{"compound": "ilmenite-type MnTiO3", "method": "HSE06", "volume of the unit cell (hexagonal axes, 30 atoms) [Å³]": 324.6}
{"compound": "SnGeSi2O8", "space_group": "P1, No. 1", "method": "PBE", "unit-cell volume (12 atoms) [Å³]": 195.7}
{"compound": "In2PAs", "space_group": "P-4m2", "method": "r2SCAN", "conventional cell volume [Å³]": 108.3, "number of formula units Z": 1}
{"compound": "Xe", "space_group": "Im-3m, No. 229", "method": "SevenNet-0+D3(BJ) (machine-learned potential)", "unit-cell volume (2 atoms) [Å³]": 128.9}
{"compound": "CdInNO", "space_group": "Pmc2_1, No. 26", "method": "HSE06", "volume of the unit cell (8 atoms) [Å³]": 127.9}
{"compound": "AlCu", "space_group": "Pm-3m, No. 221", "method": "MACE-MPA-0 (machine-learned potential)", "unit cell volume [Å³]": 26.45, "number of atoms in the cell": 2, "volume per atom [Å³]": 13.23}
{"compound": "olivine LiCdPO4", "method": "PET-OMAD-S (machine-learned potential)", "unit cell volume (28 atoms) [Å³]": 324.1, "volume per atom [Å³]": 11.57}
{"compound": "fcc Fe", "space_group": "Fm-3m", "method": "CHGNet 0.3.0 (machine-learned potential)", "remark": "not the ground state", "volume of the conventional unit cell [Å³]": 42.71, "number of atoms in the cell": 4, "volume per atom [Å³]": 10.68}
{"compound": "MgPtSi", "space_group": "P-62m, No. 189", "method": "r2SCAN", "volume of the conventional unit cell (9 atoms) [Å³]": 142.9}
{"compound": "Ba3Sr2CaF6", "space_group": "C2/m", "method": "SevenNet-l3i5 (machine-learned potential)", "remark": "doubtful: it relaxed to a cell whose proportions differ from the given one's by over 8%", "volume of the unit cell (Z = 2) [Å³]": 702.3}
{"compound": "Cu2GeSe3", "space_group": "P31m", "method": "SOGGA", "conventional cell volume [Å³]": 253.2, "number of atoms in the cell": 12}
{"compound": "TiNb2Mo5", "space_group": "I4/mmm", "method": "AM05", "unit cell volume (16 atoms) [Å³]": 251.2}
{"compound": "MgHfZn2", "space_group": "I4/mmm, No. 139", "method": "r2SCAN", "cell volume V [Å³]": 276.5, "number of formula units Z": 4}
{"compound": "post-perovskite Ga2O3", "method": "GFN1-xTB (tight binding)", "cell volume (Z = 4) [Å³]": 205.7}
{"compound": "TiRuWN3", "space_group": "Pm", "method": "r2SCAN", "unit cell volume [Å³]": 122.3, "number of formula units Z": 2}
{"compound": "MgFeNi6H2", "space_group": "Fm-3m", "method": "r2SCAN", "volume of the unit cell [Å³]": 375.6, "number of atoms in the cell": 40}
{"compound": "Ir2SnPb7", "space_group": "Cm", "method": "r2SCAN", "cell volume [Å³]": 527.4, "number of atoms in the cell": 20}
{"compound": "Ca2Pd3P3", "space_group": "Immm", "method": "r2SCAN", "conventional cell volume [Å³]": 569.3, "number of atoms in the cell": 32}
{"compound": "Ge2SSe", "space_group": "P4/mmm, No. 123", "method": "PET-OMat-S (machine-learned potential)", "cell volume [Å³]": 86.06, "number of atoms in the cell": 4, "volume per atom [Å³]": 21.52}
{"compound": "CdO", "space_group": "R3m, No. 160", "method": "PBEsol", "volume of the unit cell (hexagonal axes) [Å³]": 293.7, "number of atoms in the cell": 18, "volume per atom [Å³]": 16.32}
{"compound": "Fe6CoMn2Ni3", "space_group": "P4mm, No. 99", "method": "PET-OMat-S (machine-learned potential)", "volume of the unit cell (Z = 1) [Å³]": 134.1}
{"compound": "VPt3", "space_group": "Fmmm, No. 69", "method": "HSE06", "cell volume (16 atoms) [Å³]": 237.9}
{"compound": "CaRu2S4O2", "space_group": "C2, No. 5", "method": "MACE-MPA-0 (machine-learned potential)", "unit cell volume [Å³]": 307.3, "number of formula units Z": 2}
{"compound": "Sc3O4Br", "space_group": "Pmmn, No. 59", "method": "r2SCAN", "volume of the conventional unit cell [Å³]": 247.2, "number of formula units Z": 2}
{"compound": "NaFe2F6", "space_group": "P321, No. 150", "method": "r2SCAN+U", "conventional cell volume (27 atoms) [Å³]": 343.4, "volume per atom [Å³]": 12.72}
{"compound": "LuRuSi3", "space_group": "Cmmm, No. 65", "method": "r2SCAN", "conventional cell volume [Å³]": 332.8, "number of atoms in the cell": 20, "volume per atom [Å³]": 16.64}
{"compound": "Mo2RuAl3", "space_group": "P6_3/mmc, No. 194", "method": "PBEsol", "unit cell volume [Å³]": 171.6, "number of formula units Z": 2, "volume per atom [Å³]": 14.30}
{"compound": "Eu3Ga", "space_group": "Fm-3m", "method": "PBEsol", "unit cell volume [Å³]": 435.8, "number of atoms in the cell": 16}
{"compound": "SrZrN2", "space_group": "R-3m, No. 166", "method": "r2SCAN", "unit-cell volume (hexagonal axes) [Å³]": 174.8, "number of formula units Z": 3, "volume per atom [Å³]": 14.57}
{"compound": "Lu2ScAgO6", "space_group": "P-1, No. 2", "method": "r2SCAN", "unit cell volume (10 atoms) [Å³]": 123.9}
{"compound": "BaTl2H2", "space_group": "P-3m1", "method": "r2SCAN", "unit-cell volume (Z = 1) [Å³]": 112.8}
{"compound": "V2CSi", "space_group": "R-3m, No. 166", "method": "SevenNet-l3i5 (machine-learned potential)", "unit cell volume (hexagonal axes) [Å³]": 138.2, "number of atoms in the cell": 12, "volume per atom [Å³]": 11.52}